r2SCAN+rVV10 gives cubic AgAuCl6Cs2 (Fm-3m) a computed band gap including spin-orbit coupling of 0.00 eV.
r2SCAN+rVV10 gives orthorhombic Bi3Pd2Sr2 (Cmcm) a computed band gap including spin-orbit coupling of 0.00 eV.